DFT results

Compound & Symmetry & Theory & Result \\
\hline
LaMgMnH$_6$ & F$\bar{4}$3m, cubic & HSE06 & unit cell volume 333.0 Å³; number of formula units Z 4 \\
SrCaZnAs2 & Cmc21 & HSE06 & unit cell volume (Z = 4) 506.1 Å³; volume per atom 25.31 Å³ \\
Sn2Ge2S3Te & Pm & LDA & cell volume V 186.6 Å³; number of formula units Z 1; volume per atom 23.32 Å³ \\
Na$_3$MoO$_4$Cl & P4/nmm, tetragonal & rVV10 & unit cell volume 297.5 Å³; number of atoms in the cell 18; volume per atom 16.53 Å³ \\
LuInTe2 & R3m & N12 & unit cell volume (hexagonal axes, 12 atoms) 382.9 Å³ \\
CdCN$_2$ & R$\bar{3}$m, rhombohedral & r2SCAN & volume of the conventional unit cell (hexagonal axes, Z = 3) 160.9 Å³ \\
LiGdHg$_2$Cd$_{12}$S$_{16}$ & Cm, monoclinic & r2SCAN+rVV10 & volume of the unit cell 1574 Å³; number of formula units Z 2 \\
FeB-type YPt & - & r2SCAN & volume of the conventional unit cell 176.5 Å³; number of formula units Z 4; volume per atom 22.06 Å³ \\